Simulation summary

r2SCAN with HSE06 band edges predicts that a film of RhIn on H-terminated diamond(111) (remark: this method failed its lab check) has a φ<sub>Bn</sub> of 4.81 eV and a φ<sub>Bp</sub> of 0.49 eV.

r2SCAN with hybrid band edges predicts that a 4H-SiC channel with a Ti<sub>0.6</sub>Zr<sub>0.4</sub>O<sub>2</sub> dielectric (remark: a learned potential made the glass; this method failed a lab check: barrier for electrons) has a conduction band offset (CBO, Ti<sub>0.6</sub>Zr<sub>0.4</sub>O<sub>2</sub> relative to 4H-SiC) of -0.311 eV.

Experiment gives Cr on GaP a Schottky barrier for electrons of 1.18 eV (300 K, n-type; average where reported values spread). r2SCAN with HSE06 band edges predicts that a film of Cr on GaP(110) (remark: this method failed a lab check: a barrier's change between two contacts on one III–V crystal; this method failed a lab check: a barrier's change between two nitrides or other such compounds on Si or Ge) has a φ<sub>Bn</sub> of 0.85 eV and a φ<sub>Bp</sub> of 1.38 eV.

r2SCAN+rVV10 with HSE06 band edges predicts that single-layer SnS in contact with VS<sub>2</sub> (remark: this method failed a lab check: a barrier's change between two contacts, against spectra) has a φ<sub>Bn</sub> of 1.79 eV and a φ<sub>Bp</sub> of 0.349 eV.

r2SCAN+rVV10 with HSE06 band edges predicts that monolayer WSSe (S side down) on Ag(111) (remark: this method failed a lab check: a barrier's change between two contacts, against spectra) has a φ<sub>Bn</sub> of 0.336 eV and a φ<sub>Bp</sub> of 1.59 eV.

r2SCAN+rVV10 with HSE06 band edges predicts that the interface between Pd(001) and ScPO<sub>4</sub>(100) (zircon structure) has a φ<sub>Bn</sub> of 2.67 eV.

r2SCAN with HSE06 band edges predicts that Hf2Pd on diamond(001) (remark: this method failed its lab check) has a φ<sub>Bn</sub> of 3.87 eV and a φ<sub>Bp</sub> of 1.43 eV.

Measurements on Cu on Ga2O3 (β) find a Schottky barrier for electrons of 1.13 eV (n-type, doping 5-8E18 per cm3, e-beam evaporated contact, ideality factor 1.53, I-V). r2SCAN with HSE06 band edges gives a film of Cu on α-Ga<sub>2</sub>O<sub>3</sub>(0001) (remark: this method failed its lab check) a φ<sub>Bn</sub> of 1.65 eV and a φ<sub>Bp</sub> of 2.98 eV.

r2SCAN+rVV10 with HSE06 band edges predicts that orthorhombic Mo<sub>2</sub>C(010)/monoclinic ScNbO<sub>4</sub>(010) (remark: this method failed a lab check: a barrier's change between two metals on one substrate) has a φ<sub>Bn</sub> of 1.23 eV and a φ<sub>Bp</sub> of 3.90 eV.

r2SCAN+rVV10 with HSE06 band edges predicts that Pm-3m PdCu3(111) on P63/m Ca5P3O12F(0001) (remark: this method failed a lab check: a barrier's change between two metals on one substrate) has a φ<sub>Bn</sub> of 3.77 eV and a φ<sub>Bp</sub> of 3.78 eV.

r2SCAN+rVV10 with HSE06 band edges gives tetragonal TiAl<sub>3</sub>(112)/monoclinic TaON(100) (remark: this method failed a lab check: a barrier's change between two metals on one substrate) a φ<sub>Bn</sub> of 0.293 eV and a φ<sub>Bp</sub> of 2.78 eV.

r2SCAN with HSE06 band edges predicts that a film of Ti<sub>5</sub>Si<sub>3</sub> on SiGe(001) has a φ<sub>Bn</sub> of 0.58 eV and a φ<sub>Bp</sub> of 0.45 eV.